At the r2SCAN+U level, triclinic manganese vanadium oxide (Mn2VO6) in #1 (remark: the magnetic order is undecided) shows a largest atomic moment of 3.36 μB and a magnetisation of 0.00 T.

According to r²SCAN, monoclinic Mn2La2Si2C in #12 has a largest atomic moment of 2.78 μB, a magnetisation of 0.00 T, a size of the spin polarisation at Fermi level of 0.0 % and a lead of parallel spins over the best other order of -217.4 meV per magnetic atom.

According to r²SCAN, monoclinic gadolinium copper manganese oxide (GdCu2MnO6) in #12 has a largest atomic moment of 6.84 μB, a magnetisation of 0.68 T, a size of the spin polarisation at Fermi level of 100 % and a lead of parallel spins over the best other order of 4 meV per magnetic atom.

According to r2SCAN+U, tetragonal cadmium iron fluoride (CdFeF4) in #140 has a largest atomic moment of 3.48 μB, a magnetisation of 0.00 T and a lead of parallel spins over the best other order of -2.6 meV per magnetic atom.

According to r²SCAN, orthorhombic CoLa2O4 has a largest atomic moment of 2.38 μB, a magnetisation of 0.00 T and a lead of parallel spins over the best other order of -103 meV per magnetic atom. In the lab, it shows an ordered moment of 2.9 μB (for Co).

At the r2SCAN+U level, rhombohedral chromium oxide (Cr2O3) in #167 shows a largest atomic moment of 2.40 μB, a magnetisation of 0.00 T and a lead of parallel spins over the best other order of -46.1 meV per magnetic atom. In the lab, it shows an ordered moment of 2.8 μB (for Cr, 4.2 K).

According to r²SCAN, hexagonal lithium magnesium nickel nitride (Li2MgNi3N3) in #189 has a largest atomic moment of 0.55 μB, a magnetisation of 0.00 T, a size of the spin polarisation at Fermi level of 0.0 % and a lead of parallel spins over the best other order of -24 meV per magnetic atom.

At the r2SCAN+rVV10 level, Lu2MnSe4 in Fd-3m shows a largest atomic moment of 4.33 μB, a magnetisation of 0.00 T and a lead of parallel spins over the best other order of -6 meV per magnetic atom.

At the GGA-PBE level, tetragonal cesium cobalt oxide (Cs4CoO4) in #114 shows a largest atomic moment of 2.79 μB, a magnetisation of 0.00 T and a lead of parallel spins over the best other order of -3 meV per magnetic atom.

According to r2SCAN+U, CsNiCl3 in Pm-3m has a largest atomic moment of 1.67 μB, a magnetisation of 0.00 T and a lead of parallel spins over the best other order of -108 meV per magnetic atom. When CsNiCl3 (P63/mmc) is measured, the ordered moment is 1.04 μB (for Ni, neutron scattering).

At the r2SCAN+rVV10 level, monoclinic Cr3Si11O16Se9 in #12 shows a largest atomic moment of 2.89 μB, a magnetisation of 0.00 T and a lead of parallel spins over the best other order of -27 meV per magnetic atom.